Ge15Si3Se28S8 (space group Pmm2) / HSEsol / unit cell volume 1332 Å³ / number of atoms in the cell 54
PdRbCsH4 (space group P-4n2, #118) / SevenNet-l3i5 (machine-learned potential) / unit cell volume (Z = 2) 333.8 Å³ / volume per atom 23.85 Å³
fcc palladium / GGA-PBE / unit cell volume (4 atoms) 61.91 Å³ / volume per atom 15.48 Å³
CoAlCu (space group I4mm) / r²SCAN / unit cell volume (6 atoms) 69.37 Å³
Al3Sc2LaN6 (space group P3m1, #156) / r²SCAN / unit cell volume (12 atoms) 128.9 Å³
Cu2NiSn (space group Fm-3m) / PBE0 / unit cell volume 219.2 Å³ / number of atoms in the cell 16
AlPtNiMn (space group I-4m2, #119) / r²SCAN / unit cell volume (Z = 2) 107.0 Å³
Mg2Hf3TiO10 (space group Cm) / GGA-PBEsol / unit cell volume 404.4 Å³ / number of formula units Z 2 / volume per atom 12.64 Å³
Zn3Pd2Y (space group P6/mmm, #191) / r²SCAN / unit cell volume (Z = 1) 101.5 Å³ / volume per atom 16.91 Å³
Ga3In2Zn2 (space group C2/m, #12) / r²SCAN / unit cell volume 272.7 Å³ / number of atoms in the cell 14 / volume per atom 19.48 Å³
CrCuTl2Br6 (space group Fm-3m, #225) / r2SCAN+U / unit cell volume 1099 Å³ / number of formula units Z 4
caesium germanium iodide (space group P2_1/m, #11) / PET-OMat-S (machine-learned potential) / unit cell volume (10 atoms) 491.0 Å³
zirconium selenite (space group P2_1, #4) / r2SCAN+rVV10 / unit cell volume 269.8 Å³ / number of formula units Z 2
Cu2AgAsSe4 (space group Pmn2_1, #31) / MACE-MPA-0 (machine-learned potential) / unit cell volume 378.4 Å³ / number of formula units Z 2 / volume per atom 23.65 Å³
Ir5TiP (space group P4/mmm, #123) / PET-OMat-S (machine-learned potential) / unit cell volume 102.5 Å³ / number of formula units Z 1
Cd3SSeTe (space group Imm2, #44) / GGA-PBE / unit cell volume 367.4 Å³ / number of atoms in the cell 12
Al3Cu2Rh (space group Fmm2, #42) / GGA-PBEsol / unit cell volume (24 atoms) 331.8 Å³ / volume per atom 13.82 Å³
In2AlGa3Sb6 (space group Cm, #8) / r²SCAN (remark: doubtful: the cells may differ in a second way, such as a distortion that only some of them made, so their differences needn't come from the stated change) / unit cell volume 596.1 Å³ / number of formula units Z 2 / volume per atom 24.84 Å³
Ag2CuSnTe4 (space group Aem2) / r²SCAN / unit cell volume 987.6 Å³ / number of atoms in the cell 32
Ti4O5 (space group I4/m, #87) / GGA-PBEsol / unit cell volume (Z = 2) 176.1 Å³
ScSrSb (space group P4/nmm, #129) / PET-OMAD-S (machine-learned potential) / unit cell volume (Z = 2) 173.6 Å³
Ga2In2Te3Se (space group Fmm2, #42) / GGA-PBEsol / unit cell volume 883.6 Å³ / number of formula units Z 4
GaY (space group Cmcm, #63) / r²SCAN / unit cell volume 191.1 Å³ / number of formula units Z 4
Al2Pd5Ce (space group I4/mmm, #139) / r2SCAN+rVV10 / unit cell volume 255.8 Å³ / number of atoms in the cell 16 / volume per atom 15.99 Å³
cobalt dichloride (space group Cmce, #64) / r2SCAN+rVV10 / unit cell volume (12 atoms) 248.9 Å³
ZrMoN2 (space group P-3m1) / GGA-PBEsol / unit cell volume (Z = 1) 43.29 Å³
SnCoAg2 (space group P6_3/mmc, #194) / r²SCAN (remark: doubtful) / unit cell volume (Z = 2) 142.4 Å³ / volume per atom 17.80 Å³
ZnCu2GeTe4 (space group I-42m, #121) / SG4 / unit cell volume 424.0 Å³ / number of atoms in the cell 16 / volume per atom 26.50 Å³
Zr4C3N (space group R-3m, #166) / vdW-DF2 / unit cell volume (hexagonal axes, Z = 3) 328.1 Å³
Au2Pd2Mo (space group P-3m1, #164) / GGA-PBEsol / unit cell volume (Z = 1) 78.39 Å³ / volume per atom 15.68 Å³
vanadyl molybdate (space group P4/n, #85) / HSE06+D3 / unit cell volume (14 atoms) 179.6 Å³
HgHSO4 (space group P-1, #2) / HSE06+D3 / unit cell volume (Z = 2) 198.5 Å³